First-principles data

Calculations on a random alloy of Ba0.25Sr1.75SiO4 (Pnma) with HSE06 hybrid DFT (remark: The cell didn't keep the structure that is given, since the atoms of one kind of site moved 0.35 Å together, so its values are those of a distorted form) yield a calculated band-gap energy (incl. SOC) of 6.32 eV.

With r2SCAN+rVV10 with HSE06 band edges, we obtain for Cu on Ti's site in CuTiPSe5 (P-1) (site 2i at 0.23 0.5 0.5) (remark: further charges may be stable) a (−/0) thermodynamic transition level above the valence band edge of 0.04 eV, a (−/0) thermodynamic transition level below the conduction band edge of 0.89 eV, a (2−/−) thermodynamic transition level above the valence band edge of 0.72 eV and a (2−/−) thermodynamic transition level below the conduction band edge of 0.21 eV.

Calculations on C4H4N4O (P2_1/c) with r2SCAN+rVV10 yield an energy above the hull (EAH) of 506 meV atom⁻¹, a cohesive energy E_c of 4.64 eV/atom and a density ρ of 1.48 g/cc.

With r2SCAN meta-GGA, we obtain for Pd2Zn3Al2 (C2/m) a heat of formation of -0.49 eV/atom.

With r2SCAN meta-GGA, we obtain for As_Ge-In_Ge in α-Ge an E_b (energy released on pairing) for As_Ge (q = +1) + In_Ge (q = -1) → (As_Ge–In_Ge) (q = 0) of 0.61 eV.

With r2SCAN meta-GGA, we obtain for crystalline Hf3TaN4 on amorphous Al2O3 with 2 O/nm² between them (remark: a learned potential made the glass) a separated-electrode WF of 4.809 eV and an unrelaxed W_ad of 3.951 J m-2.

Calculations on Rb2SiBrCl5 (I4mm) with r2SCAN+rVV10 yield an EFG tensor eigenvalue V_zz for Br of 37.8 ×10²¹ V/m², an asymmetry parameter of the electric field gradient at Br of 0.00, a modulus of the bromine nuclear quadrupole coupling e²Qq/h of 282 MHz and a max. NQR freq. (Br) of 141 MHz.

With DFT (PBEsol), we obtain for LaYAu2O4 (P-3m1) ((1+1) SL) an average volume per atom of 17.6 Å³/atom.

With r2SCAN meta-GGA, we obtain for BaMg2Ag4Zn (R-3m) an EFG tensor eigenvalue V_zz for Ba of -7.15 ×10²¹ V/m², an asymmetry parameter of the electric field gradient at Ba of 0.00, a modulus of the barium nuclear quadrupole coupling e²Qq/h of 40.8 MHz, a max. NQR freq. (Ba) of 20.4 MHz, an EFG tensor eigenvalue V_zz for Mg of 1.18 ×10²¹ V/m² and an asymmetry parameter of the electric field gradient at Mg of 0.00.

With r2SCAN meta-GGA, we obtain for In2SnSTe2 (P3m1) a minimum optical phonon frequency ω_min at the Γ point (imaginary modes negative) of 40.67 1/cm.

With HSE06 hybrid DFT, we obtain for Rb2Li2TeSe (P4mm) a calculated E_gap of 3.14 eV.

With r2SCAN meta-GGA, we obtain for BaAgF6 (P-1) an energy above the hull (EAH) of 0.0 meV atom⁻¹, a cohesive energy E_c of 3.53 eV/atom and a density ρ of 5.17 g/cc.

With r2SCAN meta-GGA, we obtain for LaCr2Si2C (P4/mmm) (+1% uniaxial strain parallel to [001]) (remark: without LO-TO splitting) a highest Γ-point phonon frequency of 507 1/cm.

Calculations on Ba2PtSn (P21/m) with r2SCAN meta-GGA yield a calculated band-gap energy (incl. SOC) of 0.00 eV.

Calculations on the (100) Mg2Si surface (P4/nmm) (6.2 Å thin film) with sX-LDA (remark: doubtful) yield a density of electronic states g(E) within roughly 0.2 eV on either side of the Fermi level of 0.600 states/eV per atom.

Calculations on YFe3Si2 (P6_3/mmc) with r2SCAN meta-GGA yield a J_s of 0.76 T and a spin polarization at the Fermi level of -4 %.